Calculated properties

calcium nitride chloride (#166) / PET-OMat-S (machine-learned potential) / unit cell volume (hexagonal axes, 12 atoms): 232.4 Å³
C-type lanthanum oxide / r²SCAN / unit cell volume: 1474 Å³ / number of formula units Z: 16 / volume per atom: 18.42 Å³
KNaSrSn (#216) / PET-MAD-S 1.6 (machine-learned potential) / unit cell volume (16 atoms): 528.2 Å³
In₅GaSb₆ (#8) / SevenNet-l3i5+D3(BJ) (machine-learned potential) / unit cell volume (24 atoms): 815.0 Å³ / volume per atom: 33.96 Å³
PdNiAlBi (#31) / MACE-MPA-0 (machine-learned potential) / unit cell volume: 139.5 Å³ / number of atoms in the cell: 8 / volume per atom: 17.44 Å³
Pt3In7 (Im-3m) / GGA-PBE / unit cell volume: 887.2 Å³ / number of atoms in the cell: 40
SrLa₃Ga₄Al₂ (#38) / r²SCAN / unit cell volume (Z = 2): 531.4 Å³
ZrNb₃Co (#160) / PET-OMat-S (machine-learned potential) / unit cell volume (hexagonal axes): 260.2 Å³ / number of atoms in the cell: 15
Ta4Nb2Hg3C3 (P-3m1) / r²SCAN / unit cell volume (Z = 1): 191.2 Å³
LiTiRhSn (F-43m) / HSE / unit cell volume: 241.4 Å³ / number of formula units Z: 4
MgNi₂Cl₆ (#12) / r2SCAN+U+rVV10 / unit cell volume (18 atoms): 371.7 Å³ / volume per atom: 20.65 Å³
TiAg₂ (#129) / GGA-PBEsol / unit cell volume (6 atoms): 99.57 Å³ / volume per atom: 16.60 Å³
Th3Mn3Fe8B4 (P6/mmm) / r²SCAN / unit cell volume: 240.3 Å³ / number of formula units Z: 1 / volume per atom: 13.35 Å³
Ni₃Fe₂VO₈ (#166) / PBE+U / unit cell volume (hexagonal axes): 446.9 Å³ / number of formula units Z: 3 / volume per atom: 10.64 Å³
In2S (P-3m1) / r2SCAN+rVV10 / unit cell volume (Z = 1): 74.28 Å³
Rh2TiSn (I4/mmm) / BLYP / unit cell volume: 132.9 Å³ / number of formula units Z: 2
NbVW2Ti4C8 (C2/m) / r²SCAN / unit cell volume (Z = 2): 326.2 Å³
La3IrIn2 (Cmmm) / r²SCAN / unit cell volume: 368.9 Å³ / number of atoms in the cell: 12 / volume per atom: 30.74 Å³
Sn₃GeTe₄ (#13) / GGA-PBEsol / unit cell volume: 472.3 Å³ / number of formula units Z: 2 / volume per atom: 29.52 Å³
magnesium thioaluminate (#111) / GGA-PBEsol / unit cell volume: 150.1 Å³ / number of formula units Z: 1
Ti₃AlN (#221) / r²SCAN / unit cell volume: 69.50 Å³ / number of formula units Z: 1
Ga₂InAsSb₂ (#119) / PET-MAD-S 1.6 (machine-learned potential) / unit cell volume (Z = 2): 280.9 Å³
YScTa₂O₈ (#3) / r²SCAN / unit cell volume (12 atoms): 146.8 Å³
TaMoCN (#25) / DFT-LDA / unit cell volume: 40.79 Å³ / number of atoms in the cell: 4 / volume per atom: 10.20 Å³